compound, space group, case, measured, method, magnetization M [μB per atom]
Sc4ZrTaCo6, I4/mmm, -, -, HSE12s, 0.3
CdV2Te4, C2/m, -, -, r2SCAN+rVV10, 0.6
tetragonal Sr₂CuMnO₃S, "P4/nmm, no. 129", -, -, r²SCAN, 0.5
hexagonal CrMoSe₄, "P6̄m2, no. 187", -, -, r2SCAN+rVV10, 0.0
monoclinic Sc₂Hf, "Cm, no. 8", -, -, r²SCAN, 0.0
hexagonal Zr₃Ta₂SiB₈, "P6̄m2, no. 187", -, -, r²SCAN, 0.0
tetragonal nickel, "I4/mmm, no. 139", -, Ni (Fm-3m): saturation moment per atom = 0.606 μB (at absolute zero), r²SCAN, 0.7
monoclinic FeHfZrS₅, "P2₁/m, no. 11", -, -, r2SCAN+rVV10, 0.0
TiSiSb, -, "slab model of the (100) surface, film thickness ~9 Å, plane indexed on the ordered lattice, V replacing the outermost Ti atoms", -, PBEsol, 0.1
tetragonal FeCuGe, "P4/nmm, no. 129", -, -, r²SCAN, 0.8
orthorhombic Sc₃IrO₇, "C222₁, no. 20", -, -, r²SCAN, 0.0
cubic Mn₂₁Ru₂C₆, "Fm3̄m, no. 225", -, -, r²SCAN, 0.0
Cu2Fe2TeSe3, C2, -, -, r²SCAN, 0.0
tetragonal YCoSi, "P4/nmm, no. 129", -, -, r²SCAN, 0.0
rhombohedral MnTiCl₆, "R3̄, no. 148", applied [112̄0]–[0001] shear of +1.12%, -, LDA, 0.6
V2GaS4, I41/amd, +1% uniaxial strain along [110], -, PBEsol, 0.0